Calculated properties

* rhombohedral LaHF$_2$ in R3m, No. 160: r2SCAN+D3(BJ) cell volume per atom 12.8 A^3/atom
* AuGaCl5 in C2/c: r2SCAN+rVV10 cell volume per atom 26.4 A^3/atom
* triclinic InNiBaO$_4$ in P$\bar{1}$, No. 2: r2SCAN+U cell volume per atom 13.6 A^3/atom
* tetragonal PdPtFe$_2$ in P4/mmm, No. 123: HSE cell volume per atom 14.1 A^3/atom
* Ba2HoTaO6 in I4/m: r²SCAN cell volume per atom 15.0 A^3/atom
* trigonal Os$_{16}$Ta$_{27}$C$_{26}$ in P$\bar{3}$, No. 147, spin-unpolarized: r²SCAN cell volume per atom 12.0 A^3/atom
* orthorhombic PuLiK$_2$Cl$_5$ in Cmc2$_1$, No. 36: r2SCAN+U cell volume per atom 27.7 A^3/atom
* orthorhombic Sb$_2$TeS$_2$ in Pnma, No. 62: r2SCAN+rVV10 cell volume per atom 27.6 A^3/atom
* monoclinic Ag$_2$Pd$_4$La$_3$ in C2/m, No. 12: r²SCAN cell volume per atom 22.7 A^3/atom
* hexagonal GaNb$_2$ in P$\bar{6}$2m, No. 189: HSE cell volume per atom 17.2 A^3/atom
* tetragonal PtNiS$_2$ in P4$_2$/m, No. 84: r2SCAN+rVV10 cell volume per atom 15.7 A^3/atom
* Ge3As2Se6 in R-3m: r2SCAN+rVV10 cell volume per atom 22.4 A^3/atom
* monoclinic Ga$_2$Pt$_6$Ni in C2/m, No. 12: r²SCAN cell volume per atom 14.6 A^3/atom
* tetragonal MnPo in P4/nmm, No. 129: r2SCAN+rVV10 cell volume per atom 30.6 A^3/atom
* hexagonal In$_2$PdLa$_6$ in P$\bar{6}$2m, No. 189: r²SCAN cell volume per atom 32.5 A^3/atom
* orthorhombic Pt$_5$PdW$_2$ in C222, No. 21: r²SCAN cell volume per atom 15.2 A^3/atom